DFT results

Q: What does the free ion's multiplets give for trigonal Sm6Ge2RuS14 [P3]?
A: The effective magnetic moment of the free f ion at 300 K is 1.6 μB.